Calculated properties

AlBiCaO4 [Cmcm]
functional: DFT-r2SCAN
minimum Al–O interatomic distance: 1.73 Å
minimum Bi–O interatomic distance: 2.21 Å
minimum Ca–O interatomic distance: 2.33 Å

Ca2AcSbO6 [Pc]
functional: DFT-r2SCAN
minimum Sb–O interatomic distance: 1.98 Å
minimum Ca–O interatomic distance: 2.26 Å
minimum Ac–O interatomic distance: 2.48 Å

CsC4O3N2H4I [P-1]
functional: DFT-r2SCAN
minimum N–H interatomic distance: 1.03 Å
minimum C–H interatomic distance: 1.09 Å
minimum C–O interatomic distance: 1.22 Å
minimum H–I interatomic distance: 2.56 Å
minimum Cs–O interatomic distance: 3.13 Å

CrGeMnRh [F-43m]
functional: DFT-r2SCAN
minimum Cr–Ge interatomic distance: 2.61 Å
minimum Cr–Mn interatomic distance: 2.61 Å
minimum Mn–Rh interatomic distance: 2.61 Å

MgNi2Y [Amm2]
functional: DFT-r2SCAN
shortest Ni–Ni bond length: 2.31 Å
minimum Mg–Ni interatomic distance: 2.76 Å
minimum Y–Ni interatomic distance: 2.76 Å

AsBBaO5 [P3121]
functional: DFT-r2SCAN
minimum B–O interatomic distance: 1.45 Å
minimum As–O interatomic distance: 1.65 Å
minimum Ba–O interatomic distance: 2.65 Å

C10H14BrN3O2 [Cc]
functional: r²SCAN+rVV10
minimum H–O interatomic distance: 0.97 Å
minimum H–N interatomic distance: 1.04 Å
minimum C–H interatomic distance: 1.08 Å
minimum C–N interatomic distance: 1.33 Å
minimum H–Br interatomic distance: 2.30 Å

CuGaZr4 [P4/mcc]
functional: DFT-r2SCAN
shortest Cu–Cu bond length: 2.65 Å
shortest Ga–Ga bond length: 2.65 Å
minimum Zr–Cu interatomic distance: 2.84 Å

AuC2CuV4 [P-6m2]
functional: DFT-r2SCAN
minimum V–C interatomic distance: 2.00 Å
minimum V–Cu interatomic distance: 2.66 Å
minimum V–Au interatomic distance: 2.81 Å

monoclinic gallium(III) sulfide
functional: DFT-r2SCAN
minimum Ga–S interatomic distance: 2.20 Å

SeTeV [C2/m]
functional: r²SCAN+rVV10
minimum V–Se interatomic distance: 2.45 Å
minimum V–Te interatomic distance: 2.72 Å

CeCl5S2 [P1]
functional: r²SCAN+rVV10
shortest S–S bond length: 1.91 Å
minimum S–Cl interatomic distance: 2.09 Å
minimum Ce–Cl interatomic distance: 2.78 Å

CeFeSi-type GeTbTi
functional: DFT-r2SCAN
minimum Ti–Ge interatomic distance: 2.75 Å
minimum Tb–Ge interatomic distance: 2.98 Å

Ho6O12W [R-3]
functional: DFT-r2SCAN
minimum W–O interatomic distance: 1.94 Å
minimum Ho–O interatomic distance: 2.17 Å

AuPtZn6 [R-3m]
functional: DFT-r2SCAN
shortest Zn–Zn bond length: 2.59 Å
minimum Pt–Zn interatomic distance: 2.63 Å
minimum Au–Zn interatomic distance: 2.67 Å

PtSb2Zr6 [P-62m]
functional: DFT-r2SCAN
minimum Zr–Pt interatomic distance: 2.70 Å
minimum Zr–Sb interatomic distance: 3.00 Å